Simulation summary

orthorhombic Bi2Ba3O in Pbam was studied in r²SCAN+rVV10, where its single-crystal elastic constant C44 equals 21.2 GPa, its single-crystal elastic constant C55 equals 24.8 GPa and its single-crystal elastic constant C66 equals 18.4 GPa.
Within r²SCAN+rVV10, monoclinic In2Sr3As4 in C2/c is found to have a largest phonon frequency in the Brillouin zone of 238 cm^-1, a maximum longitudinal phonon frequency at the Gamma point of 238 cm^-1, an average phonon wavenumber of 124 cm^-1, a ΘD from the first moment of the phonon DOS of 238 K, a maximum phonon gap of 0 cm^-1 and a phonon zero-point energy EZP of 23.1 meV atom⁻¹.
trigonal U2BiCs3S9 in P-3m1 was studied in r²SCAN+rVV10, where its calculated minimum direct energy gap equals 0.74 eV and its calculated Eg^SOC equals 0.42 eV.
A neutral vacancy on the arsenic sublattice (site 2 of 2) in rhombohedral La8As4PSe3 in R-3m (32-atom supercell) was studied in HSE06 hybrid DFT, where its near-Fermi-level density of states (DOS, window half-width ≈ 0.4 eV) equals 0.336 states/eV per atom.
Within r2SCAN meta-GGA, cubic FeCo3S4 in P-43m is found to have a ⟨q_Bader⟩(Co) of 0.76 e, a ⟨q_Bader⟩(Fe) of 0.90 e and a ⟨q_Bader⟩(S) of -0.79 e.
orthorhombic SnAg4Se4 in Cmcm was studied in r²SCAN+rVV10, where its Vzz at the Sn nucleus equals 1.96 ×10²¹ V/m² and its (Vxx − Vyy)/Vzz at the Sn site equals 0.73.
monoclinic AuFe2Br8 in C2/m was studied in r²SCAN+U+rVV10, where its magnetic moment per atom equals 0.0 Bohr magnetons per atom.
Within r2SCAN meta-GGA, orthorhombic Ti2Zn3O7 in Cmc21 is found to have a single-crystal elastic constant C44 of 61.9 GPa, a single-crystal elastic constant C55 of 72.1 GPa and a single-crystal elastic constant C66 of 87.3 GPa.
Within r2SCAN meta-GGA, cubic RuYLiH6 in F-43m is found to have an energy above the ground-state hull of 0.0 meV atom⁻¹, an E_coh of 3.51 eV/atom and a density of 4.21 g cm⁻³.
Within DFT (PBEsol), orthorhombic AlMoTi2 in Ama2 is found to have a lowest zone-center optical phonon frequency (negative if imaginary) of 89.29 cm^-1.
tetragonal Pt4Pd2Y2Si in I4/mmm was studied in r2SCAN meta-GGA, where its Y-4d N(EF) per eV per Y atom equals 0.31, its Pd-4d N(EF) per eV per Pd atom equals 0.20, its Pt-5d N(EF) per eV per Pt atom equals 0.29 and its Si-3p N(EF) per eV per Si atom equals 0.36.
Within HSE06 hybrid DFT, a tellurium–vacancy defect pair (Te(Sb)–V(Ga)) in zinc-blende gallium(III) antimonide in F-43m is found to have a binding energy (positive means attraction) for Te(Sb)^1+ + V(Ga)^1- ⇌ (Te(Sb)-V(Ga))^0 of 0.71 eV, a binding energy (positive means attraction) for Te(Sb)^1+ + V(Ga)^2- ⇌ (Te(Sb)-V(Ga))^1- of 0.93 eV and a binding energy (positive means attraction) for Te(Sb)^1+ + V(Ga)^3- ⇌ (Te(Sb)-V(Ga))^2- of 1.08 eV.
Within vdW-DF2, tetragonal Mo2LaSi2C in P4/mmm is found to have a mean atomic volume of 18 Å³ per atom.
Ge vacancy in BiGeTe3 in P-31m (in the growth that favours it most) was studied in r²SCAN+rVV10 with HSE06 band edges, where its E_form at the VBM (q = -4) equals 2.86 eV.
monoclinic Mg2CdTe3 in Cc was studied in HSE06 hybrid DFT, where its calculated band-gap energy equals 2.7 eV.
orthorhombic RuErSi in Pnma was studied in r2SCAN meta-GGA, where its Vzz at the Ru nucleus equals 6.28 ×10²¹ V/m², its (Vxx − Vyy)/Vzz at the Ru site equals 0.24, its Ru NQCC (absolute value) equals 69.8 MHz, its highest-frequency Ru NQR line equals 20.7 MHz, its Vzz at the Si nucleus equals 2.21 ×10²¹ V/m² and its (Vxx − Vyy)/Vzz at the Si site equals 0.32.
Within DFT (PBEsol), hexagonal PdTaGe in P63mc is found to have a mean atomic volume of 16 Å³ per atom.
monoclinic Zr3CSe3 in P21/m was studied in r2SCAN meta-GGA, where its Vzz at the C nucleus equals -0.27 ×10²¹ V/m² and its (Vxx − Vyy)/Vzz at the C site equals 0.35.
Within DFT (PBEsol), tetragonal Ga4Ta3HfSb4 in I4mm is found to have a lowest zone-center optical phonon frequency (negative if imaginary) of 76.02 cm^-1.
Within r²SCAN+U+rVV10, FeV16O41 in Pmm2 is found to have a Fe 3d PDOS per atom integrated over occupied states of 5.8, a barycentre of the filled part of the Fe 3d band referenced to the valence band edge Ev of -5.77 eV, a V 3d PDOS per atom integrated over occupied states of 2.9, a barycentre of the filled part of the V 3d band referenced to the valence band edge Ev of -5.01 eV, an O 2p PDOS per atom integrated over occupied states of 4.7 and a barycentre of the filled part of the O 2p band referenced to the valence band edge Ev of -4.17 eV.
A (111) film of Rb2ZrBr6 (about 12 Å thick (on the ordered crystal's own axes), with Tl for the outermost Rb) was studied in HISS, where its calculated band-gap energy equals 4.4 eV.
monoclinic UCsO3F in P21/m was studied in r2SCAN meta-GGA (remark: without LO-TO splitting), where its highest optical phonon frequency at Γ equals 810 cm^-1.
Within r2SCAN meta-GGA, a magnesium–strontium defect pair (Mg(Zr)–Sr(Zr)) in monoclinic zirconium(IV) oxide (remark: the host may rearrange around Mg_Zr–Sr_Zr(0); the host may rearrange around Mg_Zr–Sr_Zr(-2)) is found to have a trap level Et − Ev (0/2-) of 0.37 eV.
triclinic Pu3NiTl2O12 in P-1 was studied in r²SCAN+U, where its Ni-projected spin moment magnitude from a calculation with spin-orbit coupling equals 1.63 Bohr magnetons and its net spin magnetic moment including spin–orbit interaction equals 5.82 μB per formula unit.
monoclinic PdFrPo in C2/m was studied in r²SCAN+rVV10, where its 400–700 nm absorption cross section per volume of a sphere in water in the small-particle limit equals 9.3 μm²/μm³ and its 700–1350 nm absorption cross section per volume of a sphere in water in the small-particle limit equals 13 μm²/μm³.
L12 scandium trialuminide was studied in r2SCAN meta-GGA, where its energy liberated by reaction with solid Al equals 0.00 eV per Al atom and its first-step mass gain due to Al uptake equals 0.0 %.
Within r2SCAN meta-GGA, zinc at the gallium position (site 1 of 2) in trigonal GaB2P3 in P3m1 (1 of 8 replaced) is found to have a substitution energy E_sub of 0.0 eV.
Within r²SCAN+SOC, holes in BaCaMgAsP in Cmc21 (remark: The undoped crystal's own electrons and holes change the coefficient by 10 μV/K or more up to 10¹⁸ per cm³ at 900 K, and the second set's often at heavier doping and lower temperature too. Those values hang on the gap, and on giving electrons and holes the same relaxation time. r2SCAN usually makes a gap too narrow. HSE06 gives these bands a gap of 1.29 eV) is found to have a peak τ-scaled power factor σS²/τ at 300 K under the constraint abs(S) ≥ 100 μV K⁻¹ of 4.8 ×10¹⁰ W/(m K² s).
Within r2SCAN meta-GGA, tetragonal Sn3AuIr4La2 in P-4m2 is found to have a maximum ρλ over the transport axes of 44.3 ×10⁻¹⁶ Ω m².
Within DFT-LDA, monoclinic AuAs3O6 in P2/m is found to have a calculated minimum vertical band gap of 0.882 eV.
Holes in rhombohedral IrY3O6 in R-3 was studied in HSE06+SOC (remark: The holes are so heavy that they may hop rather than move in bands, which the calculation assumes), where its S (600 K, doping 1e+18 cm⁻³) equals 766 μV K⁻¹, its S (600 K, doping 1e+19 cm⁻³) equals 568 μV K⁻¹, its S (600 K, doping 1e+20 cm⁻³) equals 368 μV K⁻¹ and its S (600 K, doping 1e+21 cm⁻³) equals 159 μV K⁻¹.
Within r2SCAN meta-GGA, CuCrTeO6 in P42nm is found to have an average phonon wavenumber of 386 cm^-1, a ΘD from the first moment of the phonon DOS of 741 K, a maximum phonon gap of 31 cm^-1, a phonon zero-point energy EZP of 71.9 meV atom⁻¹ and a specific isochoric heat capacity cv at T = 298 K of 0.490 kJ/(kg K).